PbTi4(PO4)6 (R-3, no. 148), electrons as charge carriers / r2SCAN+SOC (remark: The electrons are so heavy that they may hop rather than move in bands, which the calculation assumes) / Seebeck coefficient at 300 K (doping 1e+18 per cm³): -801 μV/K / Seebeck coefficient at 300 K (doping 1e+19 per cm³): -603 μV/K / Seebeck coefficient at 300 K (doping 1e+20 per cm³): -405 μV/K / Seebeck coefficient at 300 K (doping 1e+21 per cm³): -209 μV/K
RePCl9 (P-1, no. 2) / r2SCAN+rVV10 / mean spins with what they induce (Re): 3 μB
Gd3Si5 on c-BN(110) / r2SCAN meta-GGA / interface energy: 2.08 J/m²
melt-quenched amorphous SiYScOxNy (Si:Y:Sc = 53:37:10, O:N = 85:15) / HSE06 hybrid DFT (remark: a learned potential made the glass) / theoretical gap with tail states: 4.834 eV
La3CoZn (Pmc21) / r2SCAN meta-GGA / largest atomic moment: 0.06 μB / magnetisation: 0.00 T / size of the spin polarisation at Fermi level: 15 % / lead of parallel spins over the best other order: 11 meV per magnetic atom
melt-quenched amorphous Zn0.52Ge0.28W0.2O1.68 / r2SCAN+rVV10 (remark: a learned potential made the glass) / Cahill-Pohl minimum thermal conductivity at 300 K: 0.77 W/(m K) / Cahill-Pohl minimum thermal conductivity at high temperature: 0.83 W/(m K) / longitudinal speed of sound: 4.01 km/s / transverse speed of sound: 2.12 km/s
Rb4OsO4 (C2/m) / HSEsol / largest spin moment on one atom: 1.372 μB
film of Pt(111) on rhombohedral perovskite-structured LaAlO3(10−14) / r2SCAN+rVV10 with HSE06 band edges / electron barrier: 2.44 eV
C14H12F4I2N2 (P21/c, no. 14) / optB88-vdW / mean electron mass: 2.81 m_e
Ca2GdBiO6 (R3) / r2SCAN meta-GGA / effective density of valence states at 300 K: 5.1e+20 per cm³ / distance to the next valence band of its spin: 0.02 eV / distance to the valence top of the other spin: 0.22 eV
NbCo2Si (Fm-3m) / PBEsol+DMFT / largest lasting moment of a d shell in the paramagnet: 0.529 μB / largest instantaneous moment of a d shell: 1.685 μB / mass enhancement of the quasiparticles: 1.814
HfRhPd2 (P4/mmm) / r2SCAN meta-GGA / interband ε2 (0.5 eV): 21 / interband ε2 (0.75 eV): 20 / interband ε2 (1 eV): 19 / interband ε2 (1.25 eV): 15 / interband ε2 (1.5 eV): 12 / interband ε2 (2 eV): 21
RbHgClF2 (P4/mmm, no. 123) / r2SCAN meta-GGA / nearest neighbours (Hg–F): 2.31 Å / nearest neighbours (Hg–Cl): 2.60 Å / nearest neighbours (Rb–Cl): 3.26 Å
LiAsSe2 (Cc), Li on As's site, in the growth that favours it most / r2SCAN with HSE06 band edges (remark: further charges may be stable) / formation energy with Fermi level in mid gap: 0.90 eV
α-Bi / PBEsol, Reuss's bound, as under hydrostatic pressure / bulk modulus: 38 GPa; vs lab value: bulk modulus 31.3 GPa (293 K)
Sr3Fe2RhO9 (P-3m1, no. 164) / r2SCAN+U / energy above hull: 13 meV/atom / density: 5.66 g/cm³